First-principles data

Within r2SCAN, Pd4Cr [I4/m] is found to have a principal component of the electric field gradient at the chromium site of 0.45 ×10²¹ V/m², a (Vxx − Vyy)/Vzz at the Cr site of 0.00, an unsigned quadrupole coupling constant (QCC) of Cr of 1.61 MHz, a Cr NQR frequency ν_NQR (highest line) of 0.807 MHz, a principal component of the electric field gradient at the palladium site of 2.78 ×10²¹ V/m² and a (Vxx − Vyy)/Vzz at the Pd site of 0.82.

Within r2SCAN, CsYCdBr6 [P312] (remark: doubtful) is found to have a directionally averaged hole effective mass (harmonic mean) of 4.113 m₀.

Within r2SCAN, a neutral vacant Zr site in Zr3Ba4O10 [I4/mmm] (in the zirconium-rich limit, 4e position at fractional coordinates 0, 0, 0.14) is found to have a change in total magnetic moment of 0.0 μ_B.

Within optPBE-vdW, TeSe2 [C2/m] (ε_[001] = +1%, uniaxial) is found to have a V/N of 29.1 A^3/atom.

Within HSE06, N on O's site in Ag2MgGeO4 [I-4] is found to have a (0/-) level relative to the valence band maximum of 1.72 eV and a (0/-) level's depth below the conduction band minimum of 0.26 eV.

Within HSE06, Pd3KCs2F12 [C2] is found to have a size of the largest magnetic moment inside any palladium atomic sphere of 0.62 μ_B and a size of the largest magnetic moment inside any fluorine atomic sphere of 0.12 μ_B.

Within r2SCAN, Ca10Sb4O3 [I4/mmm] is found to have a mean Bader charge on calcium atoms of 1.36 e, a mean Bader charge on antimony atoms of -2.24 e and a mean Bader charge on oxygen atoms of -1.55 e.

CdAsP [Pna21] was studied in r²SCAN+rVV10, where its total magnetic moment per atom equals 0.00 μ_B/atom.

InZrSc(0001) [P63/mmc] (Zr termination above ScIn) was studied in r2SCAN, where its work function equals 2.88 eV.

C14N4Cl4F6 [P-1] was studied in r²SCAN+rVV10, where its 2p-projected electron count per F site in the occupied bands equals 5.2 and its centre of gravity of the occupied F 2p states with respect to the top of the valence band equals -5.16 eV.

Within r2SCAN, V4AgS8 [F-43m] is found to have a N(EF) of 0.74 per eV per atom.

Within r²SCAN+rVV10, chalcopyrite copper aluminum disulfide is found to have a shear modulus of elasticity of 38 GPa and an elastic modulus of 100 GPa.

Within r²SCAN+rVV10, F-43m InP(111)B on Pnma SrCaGe(001) is found to have an ideal work of separation (W_sep) of 1.53 J/m2, a closest atomic contact across the interface of 2.54 Å and an interface dipole potential of 1.31 eV.

GaSr2GeN [P21/m] (T = 600 K) was studied in r2SCAN, where its phonon thermal conductivity in the a direction inside one 100 nm grain equals 1.3 W m-1 K-1, its lattice thermal conductivity along the b axis within a single 100 nm grain equals 2.2 W m-1 K-1 and its c-axis κph within one 100 nm crystallite equals 0.95 W m-1 K-1.

Zn11NiSc [C2/m] was studied in r2SCAN, where its N(EF) equals 0.38 per eV per atom.

Within r2SCAN, ULi4O5 [I4/m] is found to have a heat of formation of -2.71 eV/atom. Experimentally, it has a formation enthalpy of -2639.4 kJ/mol, or -2.7356 eV/atom (298.15 K, solution calorimetry).